MoRu7 (P-6m2) was studied in DFT-r2SCAN, where its total magnetic moment equals 0.00 μB/formula unit.

Within r2SCAN+U, W2Cs3F9 (R3m, #160) is found to have a total magnetic moment of 0.00 μB/formula unit.

Within DFT-r2SCAN, MoZnS4 (I-4, #82) is found to have a total magnetic moment of 0.00 μB/formula unit.

Within DFT-r2SCAN, NaI3O8 (P-421m, #113) is found to have a total magnetic moment of 0.00 μB/formula unit.

Within DFT-r2SCAN, RhHf6As2 (P-62m, #189) is found to have a total magnetic moment of 0.00 μB/formula unit.

Within DFT-PBEsol, L21 Ru2MnSi (remark: not the ground state) is found to have a total magnetic moment of 3.01 μB/formula unit.

Within r2SCAN+U, Ru4CuSr10O20 (I4/m, #87) is found to have a total magnetic moment of 1.00 μB/formula unit.

AlZr3N (Cmcm, #63) was studied in DFT-r2SCAN, where its total magnetic moment equals 0.00 μB/formula unit.

Within DFT-r2SCAN, NbRbO3 (R-3, #148) is found to have a total magnetic moment of 0.00 μB/formula unit.

Within DFT-r2SCAN, Al12Ti (I4/m, #87) is found to have a total magnetic moment of 0.00 μB/formula unit.

AlPdMg (Pnma, #62) was studied in r2SCAN+rVV10, where its total magnetic moment equals 0.00 μB/formula unit.

Within DFT-r2SCAN, LiBrCl2 (R-3m) is found to have a total magnetic moment of 0.00 μB/formula unit.

Li2LuYFe2H12 (I-42d) was studied in DFT-PBEsol, where its total magnetic moment equals 0.00 μB/formula unit.

Within DFT-PBEsol, CsVTe2 (C2/c) is found to have a total magnetic moment of 0.49 μB/formula unit.

CuMnP2O8 (P21/m, #11) was studied in DFT-r2SCAN, where its total magnetic moment equals 0.00 μB/formula unit.

Mo3Fe7O18 (Cmmm, #65) was studied in r2SCAN+U, where its total magnetic moment equals 4.00 μB/formula unit.